Computed values

DFT (r2SCAN) gives rhombohedral Ag6Zn2Al3 in R-3m an Ag 4d orbital occupancy per atom of 9.8, an E_F-referenced center of mass of the occupied Ag 4d partial DOS of -5.42 eV, a Zn 3d orbital occupancy per atom of 10, an E_F-referenced center of mass of the occupied Zn 3d partial DOS of -7.78 eV, an Al 3p orbital occupancy per atom of 2.4 and an E_F-referenced center of mass of the occupied Al 3p partial DOS of -4.07 eV.
DFT (r2SCAN) predicts that monoclinic Sc6SbAs3S2 in C2/m has a Sc 3d orbital occupancy per atom of 1.8, an E_F-referenced center of mass of the occupied Sc 3d partial DOS of -3.18 eV, a Sb 5s orbital occupancy per atom of 1.5, an E_F-referenced center of mass of the occupied Sb 5s partial DOS of -9.96 eV, a Sb 5p orbital occupancy per atom of 4.0 and an E_F-referenced center of mass of the occupied Sb 5p partial DOS of -2.95 eV.
r2SCAN+U predicts that orthorhombic ZnMnO2 in Pna21 has a Zn 3d orbital occupancy per atom of 9.9, a Zn 3d-band center vs. VBM (occupied states) of -5.01 eV, a Mn 3d orbital occupancy per atom of 5.2, a Mn 3d-band center vs. VBM (occupied states) of -2.04 eV, an O 2p orbital occupancy per atom of 5.3 and an O 2p-band center vs. VBM (occupied states) of -3.41 eV.
r2SCAN+U+rVV10 predicts that orthorhombic Fe3Sb2O4Br4 in Cmce has an O 2p orbital occupancy per atom of 5.1, an O 2p-band center vs. VBM (occupied states) of -4.03 eV, a Br 4p orbital occupancy per atom of 5.6 and a Br 4p-band center vs. VBM (occupied states) of -2.07 eV.
r2SCAN+U gives Co3TiO8 in P63mc a Co 3d orbital occupancy per atom of 6.9, a Co 3d-band center vs. VBM (occupied states) of -3.37 eV, a Ti 3d orbital occupancy per atom of 1.8, a Ti 3d-band center vs. VBM (occupied states) of -3.46 eV, an O 2p orbital occupancy per atom of 4.8 and an O 2p-band center vs. VBM (occupied states) of -2.93 eV.
DFT (r2SCAN) predicts that Pd2Pt9Ag in P4/mmm has a Pd 4d orbital occupancy per atom of 9.2, an E_F-referenced center of mass of the occupied Pd 4d partial DOS of -2.82 eV, a Pt 5d orbital occupancy per atom of 8.9, an E_F-referenced center of mass of the occupied Pt 5d partial DOS of -3.19 eV, an Ag 4d orbital occupancy per atom of 9.8 and an E_F-referenced center of mass of the occupied Ag 4d partial DOS of -4.39 eV.
r2SCAN+rVV10 gives monoclinic ordered Cs3AgBr1.5Cl0.5 in C2/m a Cs 5p orbital occupancy per atom of 6.0, a Cs 5p-band center vs. VBM (occupied states) of -8.71 eV, an Ag 4d orbital occupancy per atom of 10, an Ag 4d-band center vs. VBM (occupied states) of -2.90 eV, a Br 4p orbital occupancy per atom of 5.8 and a Br 4p-band center vs. VBM (occupied states) of -2.71 eV.
r2SCAN+U predicts that triclinic V(PO4)F in P-1 has a V 3d orbital occupancy per atom of 2.8, a V 3d-band center vs. VBM (occupied states) of -3.60 eV, a P 3p orbital occupancy per atom of 1.0, a P 3p-band center vs. VBM (occupied states) of -5.88 eV, an O 2p orbital occupancy per atom of 4.9 and an O 2p-band center vs. VBM (occupied states) of -3.61 eV.